Simulation summary

SevenNet-0 (machine-learned potential) gives Hf3Rh2PtAl3 in P-62m (remark: doubtful: it relaxed to a cell whose proportions differ from the given one's by over 8%) a cell volume V (9 atoms) of 153.5 Å³ and a volume per atom of 17.06 Å³.
r2SCANh gives Ca2PF in #59 a cell volume V of 169.5 Å³ and a number of atoms in the cell of 8.
DFT (r2SCAN) gives Ni3Pb2S2 in I213 a cell volume V of 517.2 Å³ and a number of formula units Z of 4.
SevenNet-l3i5 (machine-learned potential) predicts that half-Heusler ScNiSb has a cell volume V (12 atoms) of 228.5 Å³.
r2SCAN+rVV10 predicts that HgCrF6 in #148 has a cell volume V (hexagonal axes) of 310.6 Å³, a number of formula units Z of 3 and a volume per atom of 12.94 Å³.
HSE06+D3 gives O in #136 (remark: doubtful: two programs disagree under rVV10) a cell volume V (4 atoms) of 76.43 Å³ and a volume per atom of 19.11 Å³.
SevenNet-0 (machine-learned potential) gives YCrO3 in #167 a cell volume V (hexagonal axes, 30 atoms) of 342.9 Å³.
hybrid DFT (HSE06) predicts that HfRhNiSn in #216 has a cell volume V of 256.7 Å³ and a number of atoms in the cell of 16.
DFT-PBE predicts that W2MoSi6 in C222 has a cell volume V (18 atoms) of 244.7 Å³.
vdW-DF-cx predicts that Ga3InN4 in #160 has a cell volume V (hexagonal axes) of 304.9 Å³, a number of formula units Z of 3 and a volume per atom of 12.70 Å³.
DFT-PBEsol gives RuMo in #187 a cell volume V (Z = 1) of 28.63 Å³ and a volume per atom of 14.31 Å³.
rVV10 predicts that MgSnGe2O4 in #38 has a cell volume V of 265.7 Å³ and a number of formula units Z of 2.